Computed values

| compound | space group | case | functional | remark | result |
|---|---|---|---|---|---|
| monoclinic BiAuOS | C2/m, no. 12 | electrons | r²SCAN+SOC | The undoped crystal's own electrons and holes change the coefficient by 10 μV/K or more up to 10¹⁹ per cm³ at 300 K, up to 10²⁰ at 600 K and up to 10²⁰ at 900 K, and the second set's often at heavier doping and lower temperature too. Those values, of which some even have their sign reversed, hang on the overlap, and on giving electrons and holes the same relaxation time. r2SCAN can close a real gap. HSE06 gives these bands a gap of 0.03 eV | Seebeck coefficient at 300 K (doping 1e+18 per cm³) 47 μV/K; Seebeck coefficient at 300 K (doping 1e+19 per cm³) 44 μV/K; Seebeck coefficient at 300 K (doping 1e+20 per cm³) -25 μV/K |
| Rb2LiGaF6 | R-3m | (0001) surface, ending in half a plane of Li over Rb and, on the other side, ending in half a plane of Li over RbF3 | r2SCAN | - | mean surface energy 0.48 J/m²; filled surface states above valence top 0.47 eV; mean tensile surface stress averaged over directions -0.2 N/m |
| tetragonal Hf5Ru3 | P4/mmm, no. 123 | - | r2SCAN | - | density of states within about 0.4 eV of the Fermi level 0.681 states/eV per atom |
| monoclinic RhAu2Zn8 | C2/m, no. 12 | - | r2SCAN | - | absorption of a small sphere in water (400 to 700 nm) 18 μm²/μm³; absorption of a small sphere in water (700 to 1350 nm) 2.8 μm²/μm³ |
| Cu2Al2Te3Se | C2 | (210) surface | r²SCAN+rVV10 | - | surface energy 0.58 J/m2 |
| (10-10)-oriented hexagonal CePtIn surface | P-62m, no. 189 | 6.5 Å thick layer | PBEsol | - | density of states within about 0.2 eV of the Fermi level 4.093 states/eV per atom |
| monoclinic Ca2Au2Al | C2/c, no. 15 | - | r2SCAN | - | resistivity times mean free path along worst axis 24.9 ×10⁻¹⁶ Ω m² |
| cubic TaRhPtCu | F-43m, no. 216 | - | HISS | - | theoretical band gap 0.00 eV |
| MgV2O5 | Cmcm | - | r²SCAN+U | - | elastic constant (C44) 38.4 GPa; elastic constant (C55) 89.9 GPa; elastic constant (C66) 16.1 GPa |
| triclinic C24H26N4S2 | P-1, no. 2 | - | HSE06 | - | theoretical least direct gap 2.84 eV; theoretical band gap with spin-orbit coupling 2.61 eV |
| monoclinic ZnAu2F8 | P2_1/c, no. 14 | zinc-on-gold antisite defect, at the defect's most favorable μ limit | r²SCAN with HSE06 band edges | further charges may be stable | formation energy with Fermi level in mid gap 1.32 eV |
| trigonal AgPbMnBr6 | P312, no. 149 | - | HSE06 | - | theoretical band gap 0.00 eV |
| lead iodide/antimony telluride vdW heterojunction | - | - | r²SCAN+rVV10 with HSE06 band edges | this method failed a lab check: barrier for holes | hole barrier from the lower sheet into the upper 1.64 eV |
| orthorhombic CrPt2Si3 | Pmc2_1, no. 26 | - | r2SCAN | - | elastic constant (C11) 295 GPa; elastic constant (C12) 137 GPa; elastic constant (C13) 109 GPa; elastic constant (C22) 357 GPa; elastic constant (C23) 96.7 GPa; elastic constant (C33) 381 GPa |
| rhombohedral Pt4B | R-3m, no. 166 | - | r2SCAN | - | formation energy -0.17 eV/atom |
| BaV2O2F8 | P-1 | - | HSE06 | - | net magnetic moment 0.00 μB/atom |